4H-SiC in P63mc, W at an interstitial site | HSE06 | Franck–Condon relaxation energy on hole trapping by the 0 charge state 0.41 eV | mean phonon energy Eph for capture of a hole by the 0 charge state 77 meV | S (Huang–Rhys, lower bound) for h⁺ capture at q = 0 5.3 | classical barrier for nonradiative hole capture in charge state 0 1.39 eV | free-to-bound emission linewidth at 300 K (hole capture in charge state 0) 0.44 eV
defect chalcopyrite ZnGa2Te4, antisite Ga on the Zn sublattice | r²SCAN+rVV10 with HSE06 band edges | Franck–Condon relaxation energy on hole trapping by the -1 charge state 0.35 eV | mean phonon energy Eph for capture of a hole by the -1 charge state 12 meV | S (Huang–Rhys, lower bound) for h⁺ capture at q = -1 28.7
layered LiNbO2, F replacing O | r²SCAN with HSE06 band edges (remark: further charges may be stable) | Franck–Condon relaxation energy on hole trapping by the 0 charge state 0.64 eV | mean phonon energy Eph for capture of a hole by the 0 charge state 49 meV | S (Huang–Rhys, lower bound) for h⁺ capture at q = 0 13.0